tetragonal TiW3Co8 (P-4m2) was studied in PET-OMat-S (machine-learned potential), where its unit cell volume (Z = 1) equals 144.6 Å³ and its volume per atom equals 12.05 Å³.

YScIn2N4 (C2/m) was studied in r2SCAN+rVV10, where its unit cell volume (16 atoms) equals 203.4 Å³.

rhombohedral CdGaSbSe (R3m) was studied in GGA-PBEsol, where its unit cell volume (hexagonal axes, Z = 3) equals 339.8 Å³.

monoclinic CsK3Sc2In2O8 (C2/m) was studied in GGA-PBEsol, where its unit cell volume (32 atoms) equals 470.7 Å³ and its volume per atom equals 14.71 Å³.

Within LDA, CrMn2GaN (Pmm2) is found to have a unit cell volume (10 atoms) of 102.1 Å³ and a volume per atom of 10.21 Å³.

B2O3 (C2) was studied in r²SCAN, where its unit cell volume (Z = 8) equals 833.6 Å³ and its volume per atom equals 20.84 Å³.

trigonal CsScCdCl6 (P312) was studied in r²SCAN, where its unit cell volume (Z = 1) equals 302.0 Å³.

Within HSE06, orthorhombic Pr3OsO7 (Cmcm) is found to have a unit cell volume (Z = 4) of 629.6 Å³.

Within PET-MAD-S 1.6 (machine-learned potential), orthorhombic Pb2CdSnS4 (Cmmm) is found to have a unit cell volume (Z = 2) of 395.6 Å³ and a volume per atom of 24.73 Å³.

cubic Ba4Mg3Cd (Im-3m) was studied in r²SCAN, where its unit cell volume (16 atoms) equals 654.5 Å³ and its volume per atom equals 40.90 Å³.

triclinic KAg2ReBr8 (P-1) was studied in r2SCAN+rVV10, where its unit cell volume (Z = 1) equals 342.4 Å³ and its volume per atom equals 28.53 Å³.

Within MACE-MPA-0 (machine-learned potential), monoclinic Sr4Cu3AgZn2 (Cm) is found to have a unit cell volume (20 atoms) of 517.7 Å³.

Within LDA, tetragonal copper zinc tin sulphide (I-42m) is found to have a unit cell volume (Z = 2) of 302.0 Å³.

Within CHGNet 0.3.0 (machine-learned potential), monoclinic Na2Zn2O3 (P21/c) is found to have a unit cell volume (Z = 2) of 187.1 Å³.

triclinic CsMgBeCl5 (P1) was studied in r²SCAN, where its unit cell volume equals 229.5 Å³ and its number of formula units Z equals 1.

Within HSE06, perovskite-type LaRh3B is found to have a unit cell volume (Z = 1) of 76.17 Å³ and a volume per atom of 15.23 Å³.